{"formula": "ZrVO4", "sg": "I41/a, #88", "xc": "r2SCAN+U", "net moment [μB/atom]": 0.17}
{"formula": "Cs3InP2", "sg": "P-1, #2", "xc": "r2SCAN+rVV10", "mean Bader basin volume (Cs) [Å³]": 39.7, "mean Bader basin volume (In) [Å³]": 24.3, "mean Bader basin volume (P) [Å³]": 40.8}
{"formula": "Mg2(SeO3)F2", "sg": "Pnma", "case": "N on O's site, site 4c at 0.16 0.25 0.1, in the growth that favours it most", "xc": "r2SCAN with HSE06 band edges", "formation energy with Fermi level at valence band top (charge +1) [eV]": 3.40, "formation energy with Fermi level at valence band top (charge 0) [eV]": 3.85, "formation energy with Fermi level at valence band top (charge -1) [eV]": 6.84}
{"formula": "AlNbO4", "sg": "P2/c, #13", "xc": "DFT (r2SCAN)", "electron Frohlich coupling": 3.17, "electron polaron binding [meV]": 301, "electron polaron mass [m_e]": 4.4, "mean longitudinal polar phonon [meV]": 91}
{"formula": "Ba2CuAgAu6", "sg": "C2/m, #12", "xc": "DFT (r2SCAN)", "reflectance (450 nm) [%]": 45, "reflectance (550 nm) [%]": 53, "reflectance (633 nm) [%]": 56, "reflectance (650 nm) [%]": 55}
{"formula": "AuSn3P2", "sg": "I4/mmm, #139", "xc": "DFT (r2SCAN)", "shear modulus [GPa]": 34.3, "Young's modulus [GPa]": 90.3, "Poisson ratio": 0.31, "density [g/cm³]": 7.76, "hydrostatic bulk modulus [GPa]": 81.1, "universal anisotropy index": 1.6}
{"formula": "LiPdF3", "sg": "Immm, #71", "xc": "r2SCAN shifted to the HSE06 gap", "calculated onset above band gap [eV]": 1.99, "onset of direct absorption at 10 per μm [eV]": 6.61, "direct absorption at 589 nm [per μm]": 0.00, "efficiency of an ideal solar cell 0.5 μm thick by direct absorption [%]": 3.2}
{"formula": "BaSc2O(BO3)2", "sg": "R32, #155", "xc": "DFT (r2SCAN)", "mean Bader basin volume (Ba) [Å³]": 25.3, "mean Bader basin volume (Sc) [Å³]": 10.5, "mean Bader basin volume (B) [Å³]": 1.7, "mean Bader basin volume (O) [Å³]": 19.5}
{"formula": "SrPt2Ga5", "sg": "Immm, #71", "xc": "DFT (r2SCAN)", "reflectance (450 nm) [%]": 59, "reflectance (550 nm) [%]": 63, "reflectance (633 nm) [%]": 67, "reflectance (650 nm) [%]": 67}
{"formula": "Y3Zn9Al2", "sg": "Immm", "case": "(011) surface, ending in half a plane of Zn over Zn and YZnAl", "xc": "DFT (r2SCAN)", "outer atoms move out from slab middle (Zn) [Å]": -0.49}
{"formula": "InGa3P2Sb2", "sg": "Pm", "xc": "hybrid DFT (HSE06)", "density of states within about 0.2 eV of the Fermi level [states/eV per atom]": 0.009}
{"formula": "Ca2MgBiSb", "sg": "Cmc21, #36", "xc": "r2SCAN+rVV10", "electron mass (along a) [m_e]": 0.14, "electron mass (along c) [m_e]": 0.79, "electron mass (along b) [m_e]": 0.92}